With rev-vdW-DF2, we obtain for orthorhombic Pb₃C₂Ge [Imm2] a cell volume V of 276.0 Å³, a number of formula units Z of 2 and a volume per atom of 23.00 Å³. With DFT (PBE), we obtain for WMn2Sn [Fm-3m] a cell volume V (Z = 4) of 226.2 Å³.